First-principles data

Task: estimate the BLYP result for rock salt scandium phosphide (space group No. 225).
Answer: conventional cell volume 157.0 Å³ and number of formula units Z 4

Q: What does LDA give for 1T-titanium diselenide?
A: The conventional cell volume is 59.49 Å³ and the number of formula units Z is 1.

Q: What does PBEsol give for tetragonal TiHfPb2O6 (space group No. 107)?
A: The conventional cell volume is 261.9 Å³, the number of formula units Z is 2 and the volume per atom is 13.09 Å³.

Q: What does r²SCAN give for rhombohedral PdNiO2 (space group No. 166)?
A: The conventional cell volume (hexagonal axes, Z = 3) is 122.5 Å³.

Q: What does r²SCAN give for trigonal MoNbTa2C2 (space group No. 156)?
A: The conventional cell volume (Z = 1) is 81.33 Å³.

Q: What does PBEsol give for orthorhombic Sn8LaSr (space group No. 38)?
A: The conventional cell volume (20 atoms) is 547.8 Å³.

Task: estimate the PBEsol result for ZrPd2NiSi4 (space group Pm).
Answer: conventional cell volume 115.8 Å³ and number of atoms in the cell 8

Task: estimate the r²SCAN result for monoclinic Ga3In2As3N2 (space group No. 5).
Answer: conventional cell volume (20 atoms) 385.5 Å³

Q: What does r²SCAN give for tetragonal Nb2TaGe2 (space group No. 127)?
A: The conventional cell volume (10 atoms) is 166.2 Å³ and the volume per atom is 16.62 Å³.

Q: What does rev-vdW-DF2 give for NiCl2 (space group C2/m) (remark: not the ground state)?
A: The conventional cell volume (6 atoms) is 116.9 Å³.

Q: What does rev-vdW-DF2 give for tetragonal Zn3CdO4 (space group No. 115)?
A: The conventional cell volume is 105.0 Å³, the number of formula units Z is 1 and the volume per atom is 13.13 Å³.

Q: What does MACE-MPA-0 (machine-learned potential) give for Ni2AgSn (space group Cmcm)?
A: The conventional cell volume is 237.6 Å³ and the number of formula units Z is 4.

Q: What does r2SCAN+D4 give for NiAs-type MgSe (space group P63/mmc)?
A: The conventional cell volume is 81.24 Å³ and the number of atoms in the cell is 4.

Q: What does PBE give for trigonal Cd2PbSe3 (space group No. 164)?
A: The conventional cell volume is 154.0 Å³, the number of atoms in the cell is 6 and the volume per atom is 25.67 Å³.

Task: estimate the r2SCAN+rVV10 result for orthorhombic phosphorus (space group No. 38).
Answer: conventional cell volume 257.2 Å³ and number of atoms in the cell 12

Q: What does r²SCAN give for Nb3Ru2Mo4 (space group P-3m1)?
A: The conventional cell volume (9 atoms) is 142.7 Å³.